Within r²SCAN+rVV10, MgBa$_{2}$P$_{2}$ (Cmc2$_{1}$, no. 36) is found to have an elastic constant (C44) of 23.4 GPa, an elastic constant (C55) of 33.0 GPa and an elastic constant (C66) of 30.1 GPa.

Within DFT (r2SCAN), NiCoLa (Imma, no. 74) is found to have an elastic constant (C11) of 143 GPa, an elastic constant (C12) of 53.6 GPa, an elastic constant (C13) of 76.3 GPa, an elastic constant (C22) of 120 GPa, an elastic constant (C23) of 50.8 GPa and an elastic constant (C33) of 144 GPa.